First-principles data

MnF4 (I4_1md, no. 109) by r²SCAN+U -> energy above the convex hull 0.0 meV atom⁻¹, ρ_calc 3.81 g/cc
Ba6Sb2PBr3 (C2/m, no. 12) by r²SCAN+rVV10 -> energy above the convex hull 27 meV atom⁻¹, energy of cohesion 4.05 eV atom⁻¹, ρ_calc 4.62 g/cc, E_form (SOC) -1.805 eV atom⁻¹